Computed values

## CaBi$_{2}$InO$_{6}$ (space group R3, #146)
DFT (r2SCAN) results
energy above hull: 76 meV/atom
cohesive energy: 4.33 eV/atom
density: 7.51 g/cm³
formation energy with spin-orbit coupling: -1.625 eV/atom

## ScPt$_{4}$ZnGa$_{2}$ (space group P4/mmm, #123)
DFT (r2SCAN) results
electrons per atom (filled shells, Ga 4s): 1.2
band centre from the Fermi level (filled shells, Ga 4s): -7.60 eV
electrons per atom (filled shells, Ga 4p): 2.5
band centre from the Fermi level (filled shells, Ga 4p): -4.44 eV

## Sr$_{2}$AuSb(111) slab (space group Fm-3m, #225)
DFT (r2SCAN) results
surface ionization energy: 3.00 eV

## KPbMnBr6 (space group P-31c)
r²SCAN+U+rVV10 results
hole mass (in the ab plane): 10 m_e
hole mass (along c): 11 m_e

## BiSbTe5 (space group Cm), -1% uniaxial strain along [010]
DD-r²SCANH results
theoretical band gap: 0.79 eV

## Ge$_{5}$Si$_{11}$ (space group Cm, #8), point defect $\mathrm{Vac_{Si}}$, Wyck. 2a, frac. coords. 1.0 0 0.5
r²SCAN with HSE06 band edges results
transition level above valence band (0/-1): 0.58 eV
transition level below conduction band (0/-1): 0.47 eV
transition level above valence band (-1/-2): 0.92 eV
transition level below conduction band (-1/-2): 0.13 eV

## LaZrPd$_{4}$Al$_{2}$ (space group P-6m2, #187)
DFT (r2SCAN) results
states at the Fermi level: 0.71 per eV per atom

## K$_{2}$Na$_{2}$SnO$_{4}$ (space group C2/m, #12)
SevenNet-l3i5+D3(BJ) (machine-learned potential) results
remark: without LO-TO splitting
top optical phonon: 503 cm-1